First-principles data

crystal  symmetry  functional  result
Al₄Si₃GeO₁₄  R-3m, rhombohedral  DFT-r2SCAN  conventional cell volume (hexagonal axes) 570.6 Å³; number of formula units Z 3; volume per atom 8.645 Å³
ScK₂SbTe₄  P2/m, monoclinic  DFT-r2SCAN  volume of the unit cell 274.3 Å³; number of formula units Z 1; volume per atom 34.28 Å³
GeGaSbSe  P3m1  r2SCAN+D3(BJ)  volume of the unit cell 109.1 Å³; number of atoms in the cell 4
half-Heusler SnRhNb  -  DFT (LDA)  unit-cell volume (Z = 4) 224.9 Å³
Bi₂Pd₃Ca  C2/m, monoclinic  DFT-r2SCAN  volume of the unit cell 526.1 Å³; number of atoms in the cell 24; volume per atom 21.92 Å³
TaYSe₄  P2/c, monoclinic  DFT (LDA)  volume of the unit cell 282.5 Å³; number of atoms in the cell 12; volume per atom 23.54 Å³
Ca2Mg3Pt2Sn  Cm  DFT-r2SCAN  unit cell volume (16 atoms) 360.3 Å³
CaCdMnO4  I4mm  DFT-PBEsol  conventional cell volume 157.9 Å³; number of atoms in the cell 14